## (100)-oriented Co1 Li1 N1 surface [Pnma]
r²SCAN results
remark: on (100), nearest to Li and N
r²SCAN barrier height ΔE‡ for dissociating adsorbed H$_2$: 0.47 eV
activation barrier E$_a$ for dissociative adsorption of H$_2$(g) calculated with the r2SCAN functional: 0.37 eV
r²SCAN transition state energy for dissociative chemisorption of H$_2$: 0.37 eV